compound, symmetry, expt., method, result
rubidium disilicate, "P4₂/nmc, no. 137", -, HSE, theoretical smallest direct gap 6.23 eV; theoretical Eg^SOC 6.23 eV
CaCePaO₅F, "Cm, no. 8", -, HSE, theoretical smallest direct gap 3.80 eV
C₈H₉N₅O₂S, "P1̄, no. 2", -, HSE, theoretical smallest direct gap 4.69 eV; theoretical Eg^SOC 4.68 eV
YCrF7, P21/c, -, HSE, theoretical smallest direct gap 3.07 eV
NaNiAl₃Cl₁₂, "P2₁/c, no. 14", -, HSE, theoretical smallest direct gap 4.74 eV
CsLi2Sb, Fm-3m, -, HSE, theoretical smallest direct gap 1.73 eV
T′-La2PdO4, I4/mmm, -, HSE, theoretical smallest direct gap 1.33 eV; theoretical Eg^SOC 0.56 eV; theoretical SOC-corrected minimum direct gap 1.32 eV
genthelvite (Zn₄Be₃Si₃O₁₂S), -, -, HSE, theoretical smallest direct gap 5.91 eV; theoretical Eg^SOC 5.84 eV
LiCaCrF6, P312, -, HSE, theoretical smallest direct gap 6.00 eV
ilmenite-type ZnTiO3, R-3, band gap = 3.1 eV, HSE, theoretical smallest direct gap 4.79 eV
TiRuTe, "F4̄3m, no. 216", -, HSE, theoretical smallest direct gap 1.96 eV
(NH₄)₃NaLiAl₇SnF₃₀, "P1, no. 1", -, HSE, theoretical smallest direct gap 7.17 eV; theoretical density 2.73 g/cc; ΔE vs. competing phases 29 meV per atom
NaCd₂GaS₄, "I4̄2m, no. 121", -, HSE, theoretical smallest direct gap 2.77 eV; theoretical Eg^SOC 2.77 eV
Tl₂PdBr₂Cl₂, "Cmmm, no. 65", -, HSE, theoretical smallest direct gap 2.24 eV; theoretical Eg^SOC 1.56 eV; theoretical SOC-corrected minimum direct gap 2.21 eV
RbZnP₃O₉, "R32, no. 155", -, HSE, theoretical smallest direct gap 6.95 eV; theoretical Eg^SOC 6.91 eV
Ba₂NpO₂(PO₄)₂, "C2/m, no. 12", -, HSE, theoretical smallest direct gap 3.72 eV